DFT results

Ni2AuAgSn4 [C2/m] was studied in DFT (r2SCAN), where its cell volume (16 atoms) equals 314.2 Å³. Within DFT (r2SCAN), tetragonal Er2MgSi2 [No. 127] is found to have a cell volume of 209.8 Å³, a number of formula units Z of 2 and a volume per atom of 20.98 Å³. Within hybrid DFT (HSE06), K3NO4 [Pnma] is found to have a cell volume of 499.5 Å³ and a number of atoms in the cell of 32. Within SOGGA, La6Co2Pt [P-31m] is found to have a cell volume (9 atoms) of 270.9 Å³ and a volume per atom of 30.10 Å³. BiGeTe2 [R-3m] was studied in HISS, where its cell volume (hexagonal axes, 12 atoms) equals 348.8 Å³. Ta3WCo2 [Fmm2] was studied in EAM (force field), where its cell volume (24 atoms) equals 367.3 Å³. Within DFT (r2SCAN), cubic B7Cu3IO13 [No. 219] is found to have a cell volume (Z = 8) of 1734 Å³. rhombohedral silver(I) nitrate [No. 167] was studied in mBEEF, where its cell volume (hexagonal axes) equals 419.8 Å³ and its number of atoms in the cell equals 30.